{"formula": "LaMnGa4", "sg": "Cmcm", "xc": "r2SCAN", "La 5d partial density of states at the Fermi level per eV per La atom": 0.48, "La 4f partial density of states at the Fermi level per eV per La atom": 0.12, "Mn 3d partial density of states at the Fermi level per eV per Mn atom": 0.60, "Ga 4s partial density of states at the Fermi level per eV per Ga atom": 0.056, "Ga 4p partial density of states at the Fermi level per eV per Ga atom": 0.27}
{"formula": "KCoOsP2", "sg": "I-4m2", "xc": "r2SCAN", "Co 3d partial density of states at the Fermi level per eV per Co atom": 0.68, "Os 5d partial density of states at the Fermi level per eV per Os atom": 0.39, "P 3p partial density of states at the Fermi level per eV per P atom": 0.21}
{"formula": "La6CBi2N", "sg": "Fm-3m", "xc": "r²SCAN+rVV10", "La 5d partial density of states at the Fermi level per eV per La atom": 0.94, "La 4f partial density of states at the Fermi level per eV per La atom": 0.14, "C 2p partial density of states at the Fermi level per eV per C atom": 0.12, "Bi 6s partial density of states at the Fermi level per eV per Bi atom": 0.017, "Bi 6p partial density of states at the Fermi level per eV per Bi atom": 0.14, "N 2p partial density of states at the Fermi level per eV per N atom": 0.098}
{"formula": "Y4CoCu3", "sg": "Pmm2", "xc": "r2SCAN", "Y 4d partial density of states at the Fermi level per eV per Y atom": 0.87, "Co 3d partial density of states at the Fermi level per eV per Co atom": 0.52, "Cu 3d partial density of states at the Fermi level per eV per Cu atom": 0.067}
{"formula": "Ca3Ni2P3", "sg": "Cmcm", "xc": "r2SCAN", "Ca 3d partial density of states at the Fermi level per eV per Ca atom": 0.21, "Ni 3d partial density of states at the Fermi level per eV per Ni atom": 0.68, "P 3p partial density of states at the Fermi level per eV per P atom": 0.44}
{"formula": "La3NSe2", "sg": "C2/c", "xc": "r²SCAN+rVV10", "La 5d partial density of states at the Fermi level per eV per La atom": 0.63, "La 4f partial density of states at the Fermi level per eV per La atom": 0.11, "N 2p partial density of states at the Fermi level per eV per N atom": 0.060, "Se 4p partial density of states at the Fermi level per eV per Se atom": 0.068}
{"formula": "Tl4MnI7", "sg": "P21/m", "xc": "r²SCAN+U+rVV10", "Tl 6s partial density of states at the Fermi level per eV per Tl atom": 0.23, "Tl 6p partial density of states at the Fermi level per eV per Tl atom": 0.027, "Mn 3d partial density of states at the Fermi level per eV per Mn atom": 0.008, "I 5p partial density of states at the Fermi level per eV per I atom": 0.29}
{"formula": "La2Sc3Ga4", "sg": "P21/c", "xc": "r2SCAN", "La 5d partial density of states at the Fermi level per eV per La atom": 0.59, "La 4f partial density of states at the Fermi level per eV per La atom": 0.060, "Sc 3d partial density of states at the Fermi level per eV per Sc atom": 0.67, "Ga 4s partial density of states at the Fermi level per eV per Ga atom": 0.012, "Ga 4p partial density of states at the Fermi level per eV per Ga atom": 0.44}